DFT results

Task: estimate the r²SCAN result for BaCaMgMoO6 (space group F-43m, no. 216).
Answer: energy of formation -2.88 eV/atom

Q: What does r²SCAN give for sodium hexafluorobismuthate (space group R-3, no. 148)?
A: The elastic constant (C11) is 20.2 GPa, the elastic constant (C12) is -0.1 GPa, the elastic constant (C13) is 11.0 GPa, the elastic constant (C33) is 28.2 GPa, the elastic constant (C44) is 17.8 GPa and the elastic constant (C14) is -8.2 GPa.

Q: What does r²SCAN give for Y2Pt3GaAl4 (space group P-4m2, no. 115)?
A: The shear modulus is 25.0 GPa, the Young's modulus is 70.4 GPa, the Poisson ratio is 0.41, the density is 8.48 g/cm³, the hydrostatic bulk modulus is 124 GPa and the universal anisotropy index is 1.3.

Q: What does r²SCAN with HSE06 band edges give for a N(O) center in Ag6W3O8(TeO3)4 (space group C2/c, no. 15) (site 8f at 0.23 0.41 0.45)?
A: The zero phonon line (electron capture at charge 0) is 2.93 eV, the relaxation energy (electron capture at charge 0) is 0.73 eV, the mean phonon energy (electron capture at charge 0) is 57 meV, the classical barrier to nonradiative capture (electron capture at charge 0) is 1.68 eV, the emission peak if radiative (electron capture at charge 0) is 2.21 eV and the emission width at 300 K (electron capture at charge 0) is 0.53 eV.

Q: What does r²SCAN give for Ruddlesden–Popper Sr3Fe2O5F2(001) surface?
A: The surface ionization energy is 3.36 eV.

Q: What does r²SCAN+rVV10 give for MgBi (space group C2/m, no. 12)?
A: The permittivity at 633 nm (ε1) is -1.3 and the permittivity at 633 nm (ε2) is 7.7.

Task: estimate the r²SCAN result for Ca6Cu2Sn7 (space group C2/m, no. 12).
Answer: theoretical band gap 0.00 eV

Q: What does r²SCAN give for LaAuSn (space group P63mc, no. 186)?
A: The elastic constant (C11) is 146 GPa, the elastic constant (C12) is 69.3 GPa, the elastic constant (C13) is 55.4 GPa, the elastic constant (C33) is 69.9 GPa and the elastic constant (C44) is 47.7 GPa.